formula & symmetry & experimental value & functional & result \\
\hline
Ga2OF4 & Cc & - & DFT (PBEsol) & shear modulus G 53 GPa; E-modulus 135 GPa \\
LiCaLaWO6 & Pc & - & DFT (r2SCAN) & shear modulus G 53 GPa; E-modulus 135 GPa \\
tetragonal Ni2MnGa & I4/mmm & - & DFT (r2SCAN) & shear modulus G 70 GPa; E-modulus 183 GPa \\
rhombohedral Bi2Te2S & R3m & Bi2Te2S (tetradymite, R-3m): density 7.4 g/cm³ & r2SCAN+rVV10 & shear modulus G 18.8 GPa; E-modulus 47.5 GPa; Poisson coefficient 0.27; ρ 7.39 g/cc; incompressibility K 31.4 GPa; universal anisotropy index A^U 1.5 \\
NaBaZrF7 & Pnma & - & DFT (r2SCAN) & shear modulus G 26.3 GPa; E-modulus 67.6 GPa; Poisson coefficient 0.29; ρ 4.57 g/cc; incompressibility K 52.2 GPa; universal anisotropy index A^U 0.32 \\
ScMg2Cu & Cmcm & - & DFT (r2SCAN) & shear modulus G 28.5 GPa; E-modulus 73.9 GPa; Poisson coefficient 0.29; ρ 3.32 g/cc; incompressibility K 60.0 GPa; universal anisotropy index A^U 2.7 \\
SrMg2Zn2Ga2 & R-3m & - & DFT (r2SCAN) & shear modulus G 42.2 GPa; E-modulus 99.4 GPa; Poisson coefficient 0.18; ρ 4.55 g/cc; incompressibility K 50.1 GPa; universal anisotropy index A^U 0.35 \\
tetragonal TaNi6In & P4/mmm & - & DFT (r2SCAN) & shear modulus G 99.9 GPa; E-modulus 258 GPa; Poisson coefficient 0.29; ρ 11 g/cc; incompressibility K 204 GPa; universal anisotropy index A^U 0.43 \\